Crystal & Symmetry & Method & Result \\
\hline
CsNaHg2I6 & R-3 & r2SCAN+rVV10 & electrons per atom (filled shells, Cs 5p) 6.0; band centre from the valence band top (filled shells, Cs 5p) -7.46 eV; electrons per atom (filled shells, Hg 5d) 10; band centre from the valence band top (filled shells, Hg 5d) -6.05 eV; electrons per atom (filled shells, I 5p) 5.5; band centre from the valence band top (filled shells, I 5p) -1.13 eV \\
Br1 Cl4 Li1 Pb2 & C2/m, No. 12 & r2SCAN+rVV10 & electrons per atom (filled shells, Pb 6s) 2.0; band centre from the valence band top (filled shells, Pb 6s) -6.22 eV; electrons per atom (filled shells, Pb 6p) 1.3; electrons per atom (filled shells, Br 4p) 5.4; band centre from the valence band top (filled shells, Br 4p) -1.30 eV; electrons per atom (filled shells, Cl 3p) 5.5 \\